DFT results

Compound; Symmetry; Theory; Magnetic moment [μB/formula unit]
KTl₂NbTe₄; I4̄2m; r2SCAN+rVV10; 0.00